First-principles data

[r2SCAN] YMgCuIn [No. 216]: nearest neighbours (Mg–Cu) = 3.01 Å, nearest neighbours (Y–Cu) = 3.01 Å, nearest neighbours (Y–In) = 3.01 Å
[PET-MAD-S 1.6 (machine-learned potential)] K₂InGaTe₄ [No. 5]: bulk modulus = 18 GPa